Simulation summary

formula; symmetry; method; result
LiAgAlGaS₄; I4̄; optB88-vdW; volume of the conventional unit cell (Z = 2) 333.9 Å³
CsCuF₆; R3̄; r²SCAN+rVV10; cell volume V (hexagonal axes, 24 atoms) 373.2 Å³
CdAl₅; P2/m; PBE; "unit cell volume (Z = 1) 106.7 Å³; volume per atom 17.78 Å³"
Y₄PdCu₂Zn; R3̄m; r²SCAN; "unit cell volume (hexagonal axes, 24 atoms) 513.6 Å³; volume per atom 21.40 Å³"